Mn6OF11 in C2 by r2SCAN+U => total magnetic moment 9.0 μB per formula unit
B2 ErZn in Pm-3m by DFT (PBEsol) (remark: another spin order may be lower) => magnetic moment 2.39 μB/formula unit